Simulation summary

## W$_3$SiN$_5$ (P-62m, no. 189)
r2SCAN results
unit-cell volume: 223.7 Å³
number of atoms in the cell: 18

## Ba$_2$Cu$_2$In (Immm, no. 71)
HSE12s results
remark: doubtful: this method may have relaxed the cell to another structure than the given one
unit-cell volume: 308.9 Å³
number of atoms in the cell: 10

## Sr2PtH4 (I4/mmm)
BLYP+D3(BJ)-ATM results
unit cell volume (14 atoms): 197.8 Å³

## Na$_2$FeRuSe$_6$ (R-3, no. 148)
PBEsol results
conventional cell volume (hexagonal axes, 30 atoms): 595.3 Å³

## Sr$_3$FeWO$_7$ (I4mm, no. 107)
CHGNet 0.3.0 (machine-learned potential) results
volume of the unit cell (Z = 2): 339.8 Å³
volume per atom: 14.16 Å³

## CsRb3K4Br8 (R-3m)
r2SCAN+rVV10 results
unit cell volume (hexagonal axes, 48 atoms): 1840 Å³
volume per atom: 38.33 Å³

## Sn2S2SeTe (P3m1)
r2SCAN+rVV10 results
cell volume (6 atoms): 156.7 Å³

## Rh2PtBi2Sb (P63/mmc)
r2SCAN+rVV10 results
unit cell volume: 249.0 Å³
number of atoms in the cell: 12
volume per atom: 20.75 Å³

## half-Heusler TiCoAs (F-43m, no. 216)
MACE-MPA-0+D3(BJ) (machine-learned potential) results
volume of the unit cell: 175.3 Å³
number of formula units Z: 4
volume per atom: 14.60 Å³

## BaGa4O7 (Pmn21)
HSE06 results
cell volume (24 atoms): 355.2 Å³

## ZrTa$_3$Ga$_2$ (Fmm2, no. 42)
PBEsol results
conventional cell volume (Z = 4): 411.8 Å³

## TiV$_2$B$_6$ (P6/mmm, no. 191)
r2SCAN results
cell volume (9 atoms): 71.91 Å³

## VFeRhPt (Pmmm, no. 47)
r2SCAN results
cell volume (Z = 1): 54.68 Å³
volume per atom: 13.67 Å³

## BiSb$_3$S$_6$ (R3m, no. 160)
revPBE+D3 results
cell volume V (hexagonal axes, Z = 3): 748.9 Å³
volume per atom: 24.96 Å³

## CoSiGe (F-43m, no. 216)
SOGGA11 results
cell volume (Z = 4): 172.1 Å³

## Ba$_4$Hf$_3$O$_{10}$ (I4/mmm, no. 139)
r2SCAN results
volume of the unit cell (34 atoms): 526.0 Å³

## SnSi2CGe2 (I-4m2)
LAK results
volume of the unit cell: 239.3 Å³
number of formula units Z: 2

## SrPd$_2$PAs (P4mm, no. 99)
PBE results
volume of the unit cell (Z = 1): 97.91 Å³

## InGaPSb (Pmm2, no. 25)
PBE results
volume of the unit cell: 112.4 Å³
number of atoms in the cell: 4

## La$_4$Nb$_4$W$_5$O$_{27}$ (P4/mmm, no. 123)
r2SCAN results
unit cell volume: 546.8 Å³
number of atoms in the cell: 40
volume per atom: 13.67 Å³

## NbTaW$_2$Si$_2$ (Fmm2, no. 42)
r2SCAN+SOC results
unit cell volume (24 atoms): 365.1 Å³
volume per atom: 15.21 Å³

## Hf$_2$ZrCo$_3$ (P4/mmm, no. 123)
r2SCAN results
remark: doubtful
cell volume V (6 atoms): 96.72 Å³
volume per atom: 16.12 Å³

## CuAu-ordered AlGaAs$_2$ (P-4m2, no. 115)
PBEsol results
volume of the conventional unit cell: 92.70 Å³
number of formula units Z: 1

## potassium fluoborate (F-43m, no. 216)
HSE06 results
volume of the conventional unit cell: 762.7 Å³
number of atoms in the cell: 24